Formula	Symmetry	System	Functional	Result
Ca3Pd4Sn4	I-43m, no. 217	-	r²SCAN	heat of formation -0.67 eV/atom
Ba6RhAu2	P2_1/c, no. 14	-	r²SCAN	plasma frequency ωp 1.62 eV; √⟨v_F²⟩ 2.63 ×10⁵ m/s; resistivity–mean free path product (ρλ) 52.7 ×10⁻¹⁶ Ω m²; min. plasma freq. 1.38 eV; ħω_p (max) 1.78 eV; best-axis ρλ 45.3 ×10⁻¹⁶ Ω m²
Zn3FeCr8S16	R3m, no. 160	-	r²SCAN	ab-plane effective electron mass 5.1 m0; conduction-band effective mass along c 7.2 m0
AlZrSbO6	P42nm	holes	HSE06 + SOC	absolute Seebeck coefficient S(T = 900 K) at doping level N = 1e+18 cm⁻³ 703 μV K⁻¹; absolute Seebeck coefficient S(T = 900 K) at doping level N = 1e+19 cm⁻³ 504 μV K⁻¹; absolute Seebeck coefficient S(T = 900 K) at doping level N = 1e+20 cm⁻³ 308 μV K⁻¹; absolute Seebeck coefficient S(T = 900 K) at doping level N = 1e+21 cm⁻³ 131 μV K⁻¹
NiRhF6	R-3, no. 148	-	r2SCAN+U and HSE06	high-frequency dielectric constant 3.16; vibrational part of the static dielectric constant 2.05; RI 1.78; birefringence magnitude 0.041; normal-incidence reflectance below the band gap 0.079; optical polarizability 9.51 Å³ per formula unit
LaBi2O4Br	P2_1/c, no. 14	start: HSE06	derived from G₀W₀@HSE06	one-shot GW bandgap correction ΔEg on top of HSE06 0.69 eV
C11H13ClN2O5S	P-1, no. 2	-	r2SCAN+rVV10	splitting of the top two valence bands 0.13 eV
Ga11O15N	P1, no. 1	-	r²SCAN	Vzz(N) 2.69 ×10²¹ V/m²; electric field gradient asymmetry η at the nitrogen nucleus 0.28; magnitude of e²qQ/h at the N site 1.33 MHz; highest N NQR frequency 1.09 MHz